Simulation summary

Formula & Space group & Theory & Result \\
\hline
Ba2MgCd3Ge4 & C222 & r²SCAN & unit cell volume 498.6 Å³; number of atoms in the cell 20; volume per atom 24.93 Å³ \\
Na2Fe2Nb4O13 & C2/m & PBE+U & unit cell volume (42 atoms) 598.1 Å³; volume per atom 14.24 Å³ \\
BaLaGaO4 & P212121 & r²SCAN & unit cell volume 429.8 Å³; number of formula units Z 4 \\
Sr4Bi2S & I4/mmm & HSE06 & unit cell volume (14 atoms) 530.4 Å³ \\
ZnGeAs2 & C2 & PET-MAD-S 1.6 (machine-learned potential) & unit cell volume 181.0 Å³; number of atoms in the cell 8 \\
In5N2As2Sb & R3m & r²SCAN & unit cell volume (hexagonal axes, Z = 3) 721.8 Å³; volume per atom 24.06 Å³ \\
AgCuRu2 & Pmmm & PBEsol & unit cell volume (4 atoms) 55.43 Å³; volume per atom 13.86 Å³ \\
InPSe2S2 & P21 & HSE06+D3 & unit cell volume 297.1 Å³; number of formula units Z 2 \\